* WCs$_2$Br$_6$ (#225): r²SCAN+U+rVV10 shear modulus of elasticity 7.0 GPa, E-modulus 18.3 GPa, Poisson coefficient 0.30, ρ$_{calc}$ 5.07 g/cm³, bulk modulus B 15.6 GPa, universal elastic anisotropy index 2.0
* CuAgI$_2$ (#122): r²SCAN average volume per atom 31 A^3/atom
* ScZr4 (Imma): r²SCAN interband contribution to ε$_2$ at 3 eV 16, interband contribution to ε$_2$ at 5 eV 7.4
* TiS$_3$(001) [P2$_1$/m]/CaO$_2$(001) [I4/mmm]: r²SCAN+rVV10 ideal work of separation (W$_{sep}$) 0.393 J m⁻², closest atomic contact across the interface 3.19 Å, interface dipole barrier 0.111 eV